DFT results

Crystal & Symmetry & Case & Functional & Remark & Result \\
\hline
tetragonal In$_{2}$SbP & I$\bar{4}$2d, #122 & electrons as charge carriers & r2SCAN + SOC & The undoped crystal's own electrons and holes change the coefficient by 10 μV/K or more up to 10¹⁸ per cm³ at 900 K, and the second set's often at heavier doping and lower temperature too. Those values hang on the gap, and on giving electrons and holes the same relaxation time. r2SCAN usually makes a gap too narrow. HSE06 gives these bands a gap of 0.69 eV & maximum power factor divided by relaxation time at 600 K with a Seebeck coefficient magnitude of at least 100 μV/K 2.0 ×10¹⁰ W/(m K² s); maximum power factor divided by relaxation time at 900 K with a Seebeck coefficient magnitude of at least 100 μV/K 4.6 ×10¹⁰ W/(m K² s) \\
RhZn5 & P-62m & - & DFT-r2SCAN & - & mean atomic volume 13.6 Å³/atom \\
triclinic VMnBiO$_{5}$ & P$\bar{1}$, #2 & for T = 300 K & r2SCAN+U & - & 50% thermal conductivity accumulation frequency at 100 nm grain size 47 1/cm; 90% thermal conductivity accumulation frequency at 100 nm grain size 233 1/cm \\
monoclinic Mg$_{9}$CuO$_{10}$ & C2/m, #12 & - & DFT-r2SCAN & - & site-averaged Cu spin moment (incl. induced contributions) 1 Bohr magnetons \\
rhombohedral CaSrTeSe & R3m, #160 & $\mathrm{F_{Te}}$ center & r2SCAN+rVV10 with HSE06 band edges & - & ZPL energy for hole capture by the 0 charge state 2.16 eV; E$_{rel}$ (h⁺ capture at q = 0) 0.70 eV; mean energy of the phonons coupled to hole capture by a centre of charge 0 22 meV; Huang–Rhys factor S (lower bound, hole capture, q = 0) 32.4; classical barrier ΔE$_{b}$ for non-radiative hole capture in the 0 charge state 0.76 eV; emission maximum assuming radiative hole capture by a center of charge 0 1.46 eV \\
L12 InPt$_{3}$ & Pm$\bar{3}$m, #221 & - & DFT (LDA) & - & ΔE$_{f}$ -0.38 eV per atom \\
triclinic C$_{16}$H$_{16}$N$_{2}$O & P$\bar{1}$, #2 & - & r2SCAN+rVV10 & - & number of electrons in occupied 2p states per N atom 2.8; VBM-referenced center of mass of the occupied N 2p partial DOS -6.13 eV \\
triclinic C$_{10}$H$_{9}$BrCuNS & P$\bar{1}$, #2 & - & DFT-HSE06 & - & calculated band gap 3.20 eV \\
trigonal Ga$_{3}$Fe$_{2}$ & P$\bar{3}$m1, #164 & - & DFT-r2SCAN & - & elastic stiffness c13 33.27 GPa; elastic stiffness c33 283.5 GPa; elastic stiffness c44 53.61 GPa; largest atomic spin magnetic moment 2.462 Bohr magnetons; atomic orbital magnetic moment (most magnetic element) 0.057 Bohr magnetons; Poisson's ratio (Hill) 0.254 \\
tetragonal Al$_{4}$Ca & I4/mmm, #139 & - & DFT-r2SCAN & - & spectral reflectance R(λ) at 450 nm 69 %; spectral reflectance R(λ) at 550 nm 59 %; spectral reflectance R(λ) at 633 nm 60 %; spectral reflectance R(λ) at 650 nm 59 % \\
tetragonal Fe$_{8}$CoZn$_{3}$O$_{16}$ & P$\bar{4}$m2, #115 & - & r2SCAN+U and HSE06 & signs depend on the cell's orientation & piezo coefficient d15 0.1 pC/N; piezo coefficient d31 0.1 pC/N \\
LaMgSb2 & P4/nmm & - & r2SCAN+rVV10 & - & interband ε$_{2}$ at 0.5 eV 23; interband ε$_{2}$ at 0.75 eV 22; interband ε$_{2}$ at 1 eV 22; interband ε$_{2}$ at 1.25 eV 19; interband ε$_{2}$ at 1.5 eV 9.7; interband ε$_{2}$ at 2 eV 7.9 \\